According to DFT (r2SCAN), CuZnRhF6 (P42nm) has a mean phonon frequency (Cu) of 151 cm-1, a mean phonon frequency (Zn) of 177 cm-1, a mean phonon frequency (Rh) of 237 cm-1 and a mean phonon frequency (F) of 284 cm-1.